Simulation summary

r²SCAN+rVV10 predicts that NbCs₂BrCl₆ (space group #2) has a volume of 33 Å³ per atom.

DFT (PBEsol) predicts that PtNi₄Pd₄ (space group #139) has a density of 12.21 g/cm³, a mean distance to the nearest neighbour of 2.596 Å, a lattice constant a of 7.984 Å, a lattice constant c of 3.650 Å, a mean distance from Ni to its 12 nearest neighbours of 2.626 Å and a mean distance from Pt to its 12 nearest neighbours of 2.613 Å.

r²SCAN+rVV10 gives TaSe2 (space group R-3m) a states at the Fermi level per eV per atom of its element (Ta 5d) of 1.18 and a states at the Fermi level per eV per atom of its element (Se 4p) of 0.20.

r²SCAN+rVV10 predicts that amorphous 27.4Al₂O₃–45.9TiO₂–26.8HfO₂ (mol%) (remark: a learned potential made the glass; this method failed its lab check; its conductivities tend to be low) has a Allen-Feldman thermal conductivity at 300 K of 1.10 W/(m K) and a thermal diffusivity at 300 K of 0.421 mm²/s.